compound & space group & case & theory & result \\
\hline
ZnAu2La2 & C2/m, monoclinic & - & DFT (r2SCAN) & E above hull 40 meV/atom; energy of cohesion 3.99 eV per atom; N(EF) 0.87 per eV per atom; unrenormalized Sommerfeld coefficient γ0 10.25 mJ/(mol K²); mass density 9.80 g/cm^3; ΔHf (incl. SOC) -0.782 eV per atom \\
Cr4CoRh & F-43m & 1 + 1 superlattice & PBEsol+DMFT & electronic heat capacity coefficient 12.462 mJ/(mol K²) \\
TiCe2Rb2Se6 & C2/m, monoclinic & - & r2SCAN+rVV10 & E above hull 80 meV/atom; energy of cohesion 4.60 eV per atom; N(EF) 0.73 per eV per atom; unrenormalized Sommerfeld coefficient γ0 19.0 mJ/(mol K²); mass density 4.55 g/cm^3 \\
Pd4SiAs & Pnma, orthorhombic & - & DFT (r2SCAN) & E above hull 0.0 meV/atom; energy of cohesion 4.55 eV per atom; N(EF) 0.36 per eV per atom; unrenormalized Sommerfeld coefficient γ0 5.04 mJ/(mol K²); mass density 9.83 g/cm^3 \\